DFT results

crystal  space group  functional  remark  result
monoclinic INbTe4  C2/c, No. 15  r2SCAN+D4  -  unit cell volume (Z = 4) 798.0 Å³
hexagonal BO3SbSr3  P63/mmc, No. 194  r2SCAN+rVV10  -  unit cell volume 333.8 Å³; number of atoms in the cell 16; volume per atom 20.86 Å³
tetragonal As2CNb2Si  P-4m2, No. 115  r²SCAN  -  unit cell volume (Z = 1) 87.24 Å³; volume per atom 14.54 Å³
Nb3Mn2CoB  Fd-3m  GGA-PBE  -  unit cell volume (112 atoms) 1564 Å³
Fe3Ge  Pm-3m  MACE-MPA-0 (machine-learned potential)  -  unit cell volume (4 atoms) 48.81 Å³
hexagonal HgO9W3  P63cm, No. 185  HSE  -  unit cell volume 365.3 Å³; number of atoms in the cell 26; volume per atom 14.05 Å³
rhombohedral Au2BaGa  R-3m, No. 166  r²SCAN  -  unit cell volume (hexagonal axes, 12 atoms) 308.2 Å³
perovskite-type BRh3Sm  -  GGA-PBEsol  -  unit cell volume (Z = 1) 72.98 Å³
monoclinic B3O12PaTa2  C2/c, No. 15  r²SCAN  -  unit cell volume (72 atoms) 685.4 Å³
trigonal BaCu2Ge2Y  P-3m1, No. 164  DFT-LDA  -  unit cell volume 124.8 Å³; number of atoms in the cell 6
orthorhombic ordered Ga0.75Al0.25As0.25Sb0.75  Pmm2, No. 25  r²SCAN  -  unit cell volume 218.4 Å³; number of atoms in the cell 8
scheelite-type CaMoO4  I41/a  GGA-PBEsol  -  unit cell volume 306.9 Å³; number of atoms in the cell 24; volume per atom 12.79 Å³
monoclinic In3N4Y  C2/m, No. 12  PET-OMat-S (machine-learned potential)  -  unit cell volume (16 atoms) 215.7 Å³; volume per atom 13.48 Å³
K2Al3  I4/mmm  PET-OMat-S (machine-learned potential)  -  unit cell volume (Z = 4) 612.7 Å³; volume per atom 30.64 Å³
cubic Li2NaSb  Fm-3m, No. 225  PET-OMAD-S (machine-learned potential)  -  unit cell volume 310.0 Å³; number of formula units Z 4
Y5Co4Cu  P4/mmm  r²SCAN  -  unit cell volume 197.4 Å³; number of formula units Z 1
monoclinic As3Fe2O10  P21/m, No. 11  PBE+U  -  unit cell volume 410.1 Å³; number of atoms in the cell 30
Hf2Cu2GeSiSb2  P-4m2  GGA-PBEsol  -  unit cell volume 141.9 Å³; number of formula units Z 1
triclinic AuCa16O48Ti15  P1, No. 1  r2SCANh  -  unit cell volume 904.8 Å³; number of atoms in the cell 80; volume per atom 11.31 Å³
K2Cu2SnTe4  Ibam  r2SCAN+rVV10  -  unit cell volume (Z = 4) 1113 Å³
orthorhombic Ga2GeN4Zn  Pmn21, No. 31  HSE  -  unit cell volume (16 atoms) 181.8 Å³
TiBr3  P63/mcm  r2SCAN+rVV10  -  unit cell volume 456.3 Å³; number of atoms in the cell 16; volume per atom 28.52 Å³
tetragonal Ge2Sn3  I41/amd, No. 141  r²SCAN  -  unit cell volume 601.4 Å³; number of formula units Z 4
monoclinic Al2FeLiNi2  Pm, No. 6  MACE-MPA-0 (machine-learned potential)  -  unit cell volume 143.4 Å³; number of atoms in the cell 12; volume per atom 11.95 Å³
hexagonal RbMgCl3 (rubidium magnesium chloride)  P63/mmc, No. 194  r2SCAN+rVV10  -  unit cell volume 504.8 Å³; number of atoms in the cell 20
YAG (yttrium aluminum garnet)  Ia-3d, No. 230  B3LYP  -  unit cell volume 1763 Å³; number of formula units Z 8; volume per atom 11.02 Å³
trigonal SiSn  P-3m1, No. 164  GGA-PBEsol  -  unit cell volume 105.7 Å³; number of formula units Z 2; volume per atom 26.44 Å³
tetragonal Te (tellurium)  P41, No. 76  PET-OMAD-S+D3(BJ) (machine-learned potential)  doubtful: it relaxed to a cell whose proportions differ from the given one's by over 8%  unit cell volume (4 atoms) 113.8 Å³
orthorhombic B2H7Li  Fdd2, No. 43  GGA-PBE  -  unit cell volume 988.8 Å³; number of atoms in the cell 80; volume per atom 12.36 Å³
Zn2SeTe  P3m1  LAK  -  unit cell volume 107.6 Å³; number of formula units Z 1
rhombohedral CCu3  R-3c, No. 167  MACE-MPA-0 (machine-learned potential)  -  unit cell volume (hexagonal axes, 24 atoms) 273.1 Å³
MnZnGa4O8  F-43m  HSE  -  unit cell volume 594.5 Å³; number of formula units Z 4